| compound | space group | case | functional | result | expt. |
|---|---|---|---|---|---|
| SrTa4O11 | P6322, No. 182 | - | r2SCAN meta-GGA | highest longitudinal-optic (LO) polar mode frequency 894 cm⁻¹ | - |
| ZnAl2Se4 | P-42m, No. 111 | - | r2SCAN meta-GGA | slope of E_g versus pressure 109 meV/GPa; calculated dE_g/d ln V -5.49 eV; calculated a_V (lowest direct gap) -5.57 eV; bulk modulus (K) 50.2 GPa | ZnAl2Se4 (defect chalcopyrite, I-4): bulk modulus 43.7 GPa (second-order Birch-Murnaghan fit, high-pressure X-ray diffraction) |
| Tl2Ag2ZrS4 | C2/m, No. 12 | - | r2SCAN meta-GGA | ΔE(VB1–VB2) 0.10 eV | - |
| La2Sc2Sn2O(001) surface | I4/mmm, No. 139 | terminated by La over Sn | r2SCAN meta-GGA | γ_surf 0.68 J/m² | - |
| ordered Ga1.5Al0.5NP | Amm2, No. 38 | point defect Zn_Ga (site 1 of 2), 1 in every 18 substituted | r2SCAN meta-GGA | energy of substitution 0.79 eV | - |
| Nb2MoGe6(001) surface | C222, No. 21 | film thickness 20.1 Å | r2SCAN meta-GGA | work function Φ 4.16 eV | - |
| Zr2IrCu | P21/m, No. 11 | - | r2SCAN meta-GGA | worst-axis ρ_0λ 23.8 ×10⁻¹⁶ Ω m² | - |
| In4GaScN6 | P3, No. 143 | - | GFN1-xTB (tight binding) | bulk elastic modulus 77 GPa | - |
| Ni5Pt3 | P4/mmm | - | r2SCAN meta-GGA | intraband plasma frequency 6.58 eV; square root of the mean-square Fermi velocity 4.32 ×10⁵ m/s; ρ_0λ product 6.41 ×10⁻¹⁶ Ω m²; minimum plasma frequency 5.78 eV; maximum plasma frequency 6.95 eV; product of bulk resistivity and mean free path (ρ_0λ) along the optimal axis 5.64 ×10⁻¹⁶ Ω m² | - |
| β-Li3PO4 | - | point defect O_i | r2SCAN with HSE06 band edges | (+1/0) level relative to the valence band maximum 1.35 eV; (+1/0) level's depth below the conduction band minimum 6.66 eV; (0/−1) level relative to the valence band maximum 4.08 eV; (0/−1) level's depth below the conduction band minimum 3.93 eV; (−1/−2) level relative to the valence band maximum 4.55 eV; (−1/−2) level's depth below the conduction band minimum 3.46 eV | - |
| Cr5MnCo6 | Cmmm, No. 65 | - | r2SCAN meta-GGA | calculated bandgap 0.00 eV | - |
| KCuZnTe2 | I-4m2, No. 119 | - | DD-r2SCANH with spin-orbit coupling | calculated bandgap 2.09 eV | - |
| InBi3 | C222 | - | r2SCAN+rVV10 | elastic stiffness constant C11 100 GPa; elastic stiffness constant C12 30.6 GPa; elastic stiffness constant C13 30.7 GPa; elastic stiffness constant C22 64.9 GPa; elastic stiffness constant C23 48.3 GPa; elastic stiffness constant C33 74.2 GPa | - |
| Sr3MnV2O8 | P21, No. 4 | - | r2SCAN+U | calculated bandgap 0.71 eV | - |
| Ba2CaCuSb2F14 | C2/c, No. 15 | - | r2SCAN meta-GGA | conduction-band density-of-states effective mass 19 m_e; N_c at 300 K 2.1e+21 cm^-3; ΔE to next CB (same spin) 0.00 eV; E_CBM(opposite spin) − E_CBM 2.92 eV; hole effective mass 7.5 m_e; hole DOS effective mass 6.6 m_e | - |
| BaTeF6 | P21/c, No. 14 | - | r2SCAN meta-GGA | modulus of rigidity (G) 18.5 GPa; E 47.0 GPa; Poisson's ratio 0.27; ρ 4.98 g/cm3; bulk modulus (K) 33.7 GPa; universal elastic anisotropy index 0.44 | - |